{"formula": "Cu4Sr2GeSb3", "sg": "P-4m2, no. 115", "xc": "r2SCAN meta-GGA", "resistivity times mean free path along worst axis [×10⁻¹⁶ Ω m²]": 36.8}
{"formula": "Y3CBi", "sg": "Cmmm, no. 65", "xc": "r2SCAN meta-GGA", "resistivity times mean free path along worst axis [×10⁻¹⁶ Ω m²]": 37.0}
{"formula": "YMg4Ga2", "sg": "Cmmm", "xc": "r2SCAN meta-GGA", "resistivity times mean free path along worst axis [×10⁻¹⁶ Ω m²]": 16.3}
{"formula": "Pt8Ba2P", "sg": "Amm2, no. 38", "xc": "r2SCAN meta-GGA", "resistivity times mean free path along worst axis [×10⁻¹⁶ Ω m²]": 43.8}
{"formula": "AuNb4Ta", "sg": "P2/m, no. 10", "xc": "r2SCAN meta-GGA", "resistivity times mean free path along worst axis [×10⁻¹⁶ Ω m²]": 11.8}
{"formula": "AlZn2Cu8", "sg": "C2/m, no. 12", "xc": "r2SCAN meta-GGA", "resistivity times mean free path along worst axis [×10⁻¹⁶ Ω m²]": 9.06}
{"formula": "Ag2NiSc6", "sg": "Amm2, no. 38", "xc": "r2SCAN meta-GGA", "resistivity times mean free path along worst axis [×10⁻¹⁶ Ω m²]": 29.5, "spin polarisation of current [%]": 1}
{"formula": "ZrMo2Mn9", "sg": "Cm", "xc": "r2SCAN meta-GGA", "resistivity times mean free path along worst axis [×10⁻¹⁶ Ω m²]": 43.9, "spin polarisation of current [%]": -19}
{"formula": "Ti4Zn2CN", "sg": "P-3m1", "xc": "r2SCAN meta-GGA", "resistivity times mean free path along worst axis [×10⁻¹⁶ Ω m²]": 44.5}
{"formula": "VYSi", "sg": "P4/nmm, no. 129", "xc": "r2SCAN meta-GGA", "resistivity times mean free path along worst axis [×10⁻¹⁶ Ω m²]": 53.4, "spin polarisation of current [%]": 33}
{"formula": "AgPd2Mo", "sg": "P4/mmm, no. 123", "xc": "r2SCAN meta-GGA", "resistivity times mean free path along worst axis [×10⁻¹⁶ Ω m²]": 11.7}
{"formula": "Co3FeNb2", "sg": "P6_3/mmc, no. 194", "xc": "r2SCAN meta-GGA", "resistivity times mean free path along worst axis [×10⁻¹⁶ Ω m²]": 20.7}
{"formula": "Au5Ca6Sb", "sg": "Immm, no. 71", "xc": "r2SCAN meta-GGA", "resistivity times mean free path along worst axis [×10⁻¹⁶ Ω m²]": 28.8}
{"formula": "SrPd2Ag4", "sg": "I4/mmm", "xc": "r2SCAN meta-GGA", "resistivity times mean free path along worst axis [×10⁻¹⁶ Ω m²]": 24.8}
{"formula": "BaMg2InSn", "sg": "P4/nmm", "xc": "r2SCAN meta-GGA", "resistivity times mean free path along worst axis [×10⁻¹⁶ Ω m²]": 173}
{"formula": "Ag2Mg9Sr3", "sg": "Immm, no. 71", "xc": "r2SCAN meta-GGA", "resistivity times mean free path along worst axis [×10⁻¹⁶ Ω m²]": 22.1}